r2SCAN with HSE06 band edges gives a lithium dopant on a strontium site in SrGaTaO5 (C2/c, no. 15) a number of unpaired electrons in the +2 charge state of 1, a number of unpaired electrons in the +1 charge state of 0.00, a number of unpaired electrons in the 0 charge state of 1 and a number of unpaired electrons in the -1 charge state of 0.00.
r2SCAN with HSE06 band edges gives a gallium vacancy defect in ordered In0.125Ga0.875As (F-43m, no. 216) (at (x, y, z) = (0.0, 0.25, 0.25), Wyckoff 24g) a number of unpaired electrons in the +1 charge state of 0.00, a number of unpaired electrons in the -1 charge state of 0.00, a number of unpaired electrons in the -2 charge state of 1 and a number of unpaired electrons in the -3 charge state of 0.00.
r2SCAN with HSE06 band edges gives a strontium vacancy defect in SrY2O4 (Pnma, no. 62) (remark: further charges may be stable) a number of unpaired electrons in the +2 charge state of 0.00, a number of unpaired electrons in the 0 charge state of 0.00, a number of unpaired electrons in the -1 charge state of 1 and a number of unpaired electrons in the -2 charge state of 0.00.
r2SCAN with HSE06 band edges predicts that a germanium self-interstitial in Ge(SO3)2 (P21/c, no. 14) (remark: further charges may be stable) has a number of unpaired electrons in the +3 charge state of 1, a number of unpaired electrons in the +2 charge state of 0.00 and a number of unpaired electrons in the 0 charge state of 0.00.
r2SCAN with HSE06 band edges predicts that F on O's site in LiTaO3 (Pnma) (site 4c at 0.39 0.25 0.69) (remark: further charges may be stable) has a number of unpaired electrons in the +1 charge state of 0.00 and a number of unpaired electrons in the 0 charge state of 1.
r2SCAN+rVV10 with HSE06 band edges predicts that an oxygen vacancy defect in HTeO3 (Pna21, no. 33) (on the 4a site, fractional coordinates 0.15, 0.84, 0.22) (remark: further charges may be stable) has a number of unpaired electrons in the +2 charge state of 0.00, a number of unpaired electrons in the +1 charge state of 1 and a number of unpaired electrons in the 0 charge state of 0.00.
r2SCAN with HSE06 band edges gives the iron interstitial in cubic CeO2 (remark: further charges may be stable) a number of unpaired electrons in the +3 charge state of 1, a number of unpaired electrons in the +2 charge state of 4 and a number of unpaired electrons in the +1 charge state of 3.
r2SCAN with HSE06 band edges predicts that an oxygen vacancy defect in Li4SeO5 (C2/c, no. 15) (at (0.18, 0.33, 0.66), Wyckoff 8f) (remark: further charges may be stable) has a number of unpaired electrons in the +2 charge state of 0.00, a number of unpaired electrons in the +1 charge state of 1 and a number of unpaired electrons in the 0 charge state of 0.00.